Simulation summary

r2SCAN, quasi-harmonic to first order gives ErMgGa (space group P-62m) a mean linear thermal expansion at 300 K by r2SCAN of 13.1 10⁻⁶/K, a mean linear thermal expansion from 300 to 1000 K by r2SCAN of 13.7 10⁻⁶/K, a mean Grüneisen parameter at 300 K by r2SCAN of 1.44 and a thermal pressure coefficient at 300 K by r2SCAN of 2.58 MPa/K.
r2SCAN+rVV10, quasi-harmonic to first order predicts that B3 magnesium selenide has a mean linear thermal expansion at 300 K by r2SCAN of 5.4 10⁻⁶/K, a mean linear thermal expansion from 300 to 1000 K by r2SCAN of 6.2 10⁻⁶/K and a mean Grüneisen parameter at 300 K by r2SCAN of 0.56.
r2SCAN, quasi-harmonic to first order predicts that LuCrB₄ (space group Pbam) has a mean linear thermal expansion at 300 K by r2SCAN of 5.9 10⁻⁶/K, a mean linear thermal expansion from 300 to 1000 K by r2SCAN of 7.8 10⁻⁶/K, a mean Grüneisen parameter at 300 K by r2SCAN of 1.30 and a thermal pressure coefficient at 300 K by r2SCAN of 3.59 MPa/K.